Crystal	Space group	Functional	Result
Al<sub>2</sub>Ni	P2<sub>1</sub>/m	GGA-PBE	unit cell volume (Z = 2) 82.22 Å³
Th2Os2I	P-6m2	GGA-PBE	volume of the conventional unit cell 142.2 Å³; number of atoms in the cell 5
Cd<sub>2</sub>InKSe<sub>4</sub>	I-42m	MACE-MPA-0 (machine-learned potential)	unit-cell volume 522.9 Å³; number of formula units Z 2
HgSeTe<sub>2</sub>Zn<sub>2</sub>	P2	HISS	unit cell volume 153.8 Å³; number of atoms in the cell 6; volume per atom 25.63 Å³